{"compound": "SnTa2SeS4", "space_group": "No. 2", "method": "r²SCAN+rVV10", "net moment per formula unit [μB]": 0.00}
{"compound": "PtCo5Al6", "space_group": "No. 65", "method": "LDA", "total spin moment [μB/formula unit]": 0.61}
{"compound": "Mn5Si3O12", "space_group": "No. 230", "method": "rev-vdW-DF2", "net magnetic moment [μB/formula unit]": 3.0}
{"compound": "CeTi2O6", "space_group": "C2/m", "method": "r²SCAN+rVV10", "magnetic moment per formula unit [μB]": 0.00}
{"compound": "Cs3Ag4Te3Cl", "space_group": "No. 187", "method": "r²SCAN", "total magnetic moment per formula unit [μB]": 0.00}
{"compound": "TiVB4", "space_group": "No. 191", "method": "r²SCAN", "total magnetic moment per formula unit [μB]": 0.00}
{"compound": "MgAl2SiN4", "space_group": "No. 31", "method": "r²SCAN", "total magnetic moment [μB per formula unit]": 0.00}
{"compound": "Pb2CoZnO2Se2", "space_group": "No. 156", "method": "HISS", "remark": "not the ground state", "magnetic moment per formula unit [μB]": 3.00}
{"compound": "Cs2CaTe2", "space_group": "No. 72", "method": "r²SCAN", "total spin moment [μB per formula unit]": 0.00}
{"compound": "BaBe2S3", "space_group": "No. 63", "method": "r²SCAN", "magnetic moment per formula unit [μB]": 0.00}
{"compound": "CsInPu2Cl8", "space_group": "No. 10", "method": "r²SCAN+rVV10", "total spin moment per formula unit [μB]": 0.00}
{"compound": "CsFeO2", "space_group": "No. 227", "method": "r²SCAN", "total magnetic moment [μB/formula unit]": 0.00}